Computed values

* cubic potassium bismuthide (Fm$\bar{3}$m): MACE-MPA-0 (machine-learned potential) unit-cell volume (Z = 4) 641.9 Å³
* YbPd$_{2}$Pb$_{2}$ (I4/mmm): PBEsol unit-cell volume 242.2 Å³, number of formula units Z 2
* SrNi$_{2}$Bi$_{2}$ (I4/mmm): r2SCAN unit-cell volume (10 atoms) 234.8 Å³
* TmVB$_{2}$ (P6$_{3}$/mmc): PBE unit-cell volume 109.0 Å³, number of atoms in the cell 8, volume per atom 13.63 Å³
* TaIr$_{3}$ (P6$_{3}$/mmc): SevenNet-0 (machine-learned potential) unit-cell volume (8 atoms) 121.5 Å³
* C14 TaMn$_{2}$: CHGNet 0.3.0 (machine-learned potential) unit-cell volume 157.4 Å³, number of atoms in the cell 12, volume per atom 13.11 Å³
* Y2CuFeO5 (P31m): r²SCAN+U unit-cell volume (Z = 3) 371.5 Å³
* LaGeN$_{2}$F (Cmcm): PBEsol unit-cell volume 305.7 Å³, number of formula units Z 4
* CaRhAg (Imma): r2SCAN unit-cell volume (Z = 4) 232.0 Å³, volume per atom 19.33 Å³
* FePt6Cu2 (P42/mnm): r2SCAN unit-cell volume (18 atoms) 256.0 Å³
* Ca$_{2}$AgGe$_{3}$ (Fddd): r2SCAN unit-cell volume (96 atoms) 2181 Å³
* Y$_{3}$AlTe$_{6}$ (Cmc2$_{1}$): r²SCAN+rVV10 unit-cell volume 1292 Å³, number of atoms in the cell 40, volume per atom 32.29 Å³